Calculated properties

ZnCu2SiSeS3 in Cm by HSE06 hybrid DFT -> magnetic moment 0.00 μB per formula unit
modified-fluorite RuO2 by r2SCAN meta-GGA -> magnetic moment 0.00 μB per formula unit
NbPd3Te3 in P21/m by r2SCAN+rVV10 -> magnetic moment 0.00 μB per formula unit
Sr8Pd23TaO32 (strontium palladium tantalum oxide) in Imm2 by r2SCAN meta-GGA -> magnetic moment 0.00 μB per formula unit
Li4Ti3O8 in C2 by r2SCAN meta-GGA -> magnetic moment 0.00 μB per formula unit
La3Ru8B6 (lanthanum ruthenium boride) in Fmmm by r2SCAN meta-GGA -> magnetic moment 0.00 μB per formula unit
Ni6Zn5As2 (nickel zinc arsenide) in R-3m by r2SCAN meta-GGA -> magnetic moment 0.00 μB per formula unit
GaAlP2 in Pmc21 by HSE06 hybrid DFT -> magnetic moment 0.00 μB per formula unit
MoRhCo2 in P4/mmm by DFT (PBEsol) (remark: another spin order may be lower) -> magnetic moment 0.58 μB per formula unit
CdMn2TiO6 (cadmium manganese titanium oxide) in R3 by HSE06 hybrid DFT -> magnetic moment 8.0 μB per formula unit
KAuF2 (potassium gold fluoride) in I4/mcm by r2SCAN+rVV10 -> magnetic moment 0.00 μB per formula unit
ZnFe7Si4O16 in Cm by r2SCAN+U -> magnetic moment 4.00 μB per formula unit
Ti9CsB12Sb6 in P-31m by r2SCAN meta-GGA -> magnetic moment 0.00 μB per formula unit
L10 CuNi in P4/mmm by r2SCAN meta-GGA -> magnetic moment 0.37 μB per formula unit
Ba2Mn2OSe2F2 in I4/mmm by r2SCAN meta-GGA -> magnetic moment 0.00 μB per formula unit
full-Heusler GaMnCo2 by DFT (PBE) -> magnetic moment 4.11 μB per formula unit